Simulation summary

rocksalt cadmium(II) telluride
functional: vdW-DF3-opt2
near-Fermi-level density of states (DOS, window half-width ≈ 0.2 eV): 0.488 states/eV per atom
Fermi-surface average of v_F: 5.593 10⁵ m/s

HfRhCuAl (F-43m)
functional: HSE06
near-Fermi-level density of states (DOS, window half-width ≈ 0.2 eV): 0.499 states/eV per atom
Fermi-surface average of v_F: 5.013 10⁵ m/s
isotropic shear modulus μ (Hill approximation): 40.69 GPa
VRH Young's modulus: 112.9 GPa
elastic stiffness c11: 208.2 GPa
elastic stiffness c12: 147.1 GPa

MoFe (#221)
functional: PBEsol+SOC
near-Fermi-level density of states (DOS, window half-width ≈ 0.2 eV): 1.044 states/eV per atom
largest single-site spin moment (m_max): 1.767 Bohr magnetons
magnitude of the largest atomic orbital magnetic moment: 0.049 Bohr magnetons

BaZnIn3 (I4mm)
functional: r2SCAN+SOC
near-Fermi-level density of states (DOS, window half-width ≈ 0.2 eV): 0.342 states/eV per atom

NiCo2VSi5 (11-20) surface (#156), 3.8 Å film
functional: vdW-DF-C09
near-Fermi-level density of states (DOS, window half-width ≈ 0.2 eV): 0.675 states/eV per atom

MoW4Nb3 (#123)
functional: SCAN+rVV10
near-Fermi-level density of states (DOS, window half-width ≈ 0.2 eV): 0.460 states/eV per atom

Ga2AuMgBa (#44)
functional: MVS
near-Fermi-level density of states (DOS, window half-width ≈ 0.2 eV): 0.432 states/eV per atom

Ag2AsS3 (#44), -3% biaxial strain in the (100) plane
functional: r2SCAN
remark: doubtful: the average over energy may be far from the value at the Fermi level itself, and can even change the other way
near-Fermi-level density of states (DOS, window half-width ≈ 0.2 eV): 0.572 states/eV per atom

MnS2 (manganese disulphide) (#42)
functional: vdW-DF-cx
near-Fermi-level density of states (DOS, window half-width ≈ 0.2 eV): 0.544 states/eV per atom
Fermi-surface average of v_F: 2.669 10⁵ m/s
degree of spin polarisation around E_F: 88.35 %
largest single-site spin moment (m_max): 1.186 Bohr magnetons
lab value: MnS2 (pyrite, Pa-3): ordered moment 5 μB (for Mn)

Sc5S2 (110) surface (#15), 11.0 Å film
functional: HISS
near-Fermi-level density of states (DOS, window half-width ≈ 0.2 eV): 0.607 states/eV per atom

RhHfAs (10-10) surface (#189), 22.9 Å film
functional: r2SCAN+D3(BJ)-ATM
near-Fermi-level density of states (DOS, window half-width ≈ 0.2 eV): 0.420 states/eV per atom

YMg4La3 (#123)
functional: WC
remark: doubtful
near-Fermi-level density of states (DOS, window half-width ≈ 0.2 eV): 1.016 states/eV per atom